DFT results

At the r²SCAN level, vaterite LuBO3 (space group C2/c) shows a total spin moment of 0.00 μB/formula unit.

At the LDA level, Ni5Au (space group Cmmm) shows a total magnetic moment per formula unit of 2.68 μB.